Simulation summary

* HfZrS4 (P2/m): PET-MAD-S 1.6+D3(BJ) (machine-learned potential) cell volume V 135.3 Å³, number of formula units Z 1
* CuPdSnS4 (Imma): r2SCAN cell volume V (Z = 4) 535.4 Å³, volume per atom 19.12 Å³
* Ti6Ir5Pd (C2/m): r2SCAN cell volume V (24 atoms) 358.6 Å³, volume per atom 14.94 Å³
* Ti3MoC3N (R3m): PBEsol cell volume V (hexagonal axes, Z = 3) 234.8 Å³
* CdHg3S4 (P-43m): PET-OMAD-S (machine-learned potential) cell volume V 201.3 Å³, number of formula units Z 1
* SiGe (I-4m2): r2SCAN cell volume V 67.63 Å³, number of formula units Z 2, volume per atom 16.91 Å³
* KSiBO4 (P31c): PBEsol cell volume V (Z = 2) 163.2 Å³
* Hf2Ti2SnS10 (C2/m): rVV10 cell volume V (Z = 2) 655.1 Å³
* CrGaV2O8 (C2/m): HSE06 cell volume V (24 atoms) 277.0 Å³, volume per atom 11.54 Å³
* ScZn2 (I41/amd): PET-OMat-S (machine-learned potential) cell volume V 415.0 Å³, number of formula units Z 8, volume per atom 17.29 Å³
* Sr2SiGeO6 (Fm-3m): rigid-ion Morse (force field) cell volume V 433.1 Å³, number of atoms in the cell 40, volume per atom 10.83 Å³
* MnAsO2 (P-1): r2SCAN+U cell volume V (4 atoms) 50.00 Å³
* Sr2SSe (R3m): WC cell volume V (hexagonal axes) 343.4 Å³, number of formula units Z 3
* Cs2IBr (Fm-3m): LDA cell volume V 626.4 Å³, number of formula units Z 4, volume per atom 39.15 Å³
* Ta2Co3Al3 (P4mm): MACE-MPA-0 (machine-learned potential) cell volume V (8 atoms) 111.1 Å³
* Pb3Ge2Se5 (R-3m): PBEsol cell volume V (hexagonal axes) 763.5 Å³, number of atoms in the cell 30
* Cu2Al2TeSe3 (C2): r2SCAN+rVV10 cell volume V 363.4 Å³, number of formula units Z 2
* hcp Au: HSE12s cell volume V 35.43 Å³, number of atoms in the cell 2
* Zr4AlC2As (P-6m2): SG4 cell volume V 132.0 Å³, number of formula units Z 1
* SnHf2SiO8 (Pmmm): PBE cell volume V 139.5 Å³, number of formula units Z 1, volume per atom 11.62 Å³
* ZnSiN2 (R3m): PET-OMat-S (machine-learned potential) cell volume V (hexagonal axes, Z = 3) 129.2 Å³
* ZrTiAs2 (P-3m1): SevenNet-l3i5 (machine-learned potential) cell volume V 152.5 Å³, number of formula units Z 2
* Al2Ga6Te3Se3S2 (Pm): PET-OMAD-S+D3(BJ) (machine-learned potential) cell volume V 387.5 Å³, number of formula units Z 1
* RuRhPt (I4mm): r2SCAN cell volume V 84.96 Å³, number of formula units Z 2
* Li2CaRh (Fm-3m): r2SCAN cell volume V 274.2 Å³, number of formula units Z 4, volume per atom 17.14 Å³
* Sb2GaN3 (Cm): PBEsol cell volume V (Z = 4) 390.7 Å³, volume per atom 16.28 Å³
* La4IrAsS2 (P2/m): r2SCAN+rVV10 cell volume V (8 atoms) 215.8 Å³
* KTi3Bi3Te (R-3m): r2SCAN cell volume V (hexagonal axes, Z = 6) 1290 Å³
* In3Se (R-3m): LAK cell volume V (hexagonal axes) 361.8 Å³, number of atoms in the cell 12
* TaRh (Pmma): PBEsol cell volume V 184.6 Å³, number of formula units Z 6
* RbSnI3 (Pm-3m): HSEsol cell volume V 232.5 Å³, number of atoms in the cell 5
* ZnCu3 (Fm-3m): MS-PBEl cell volume V 190.9 Å³, number of atoms in the cell 16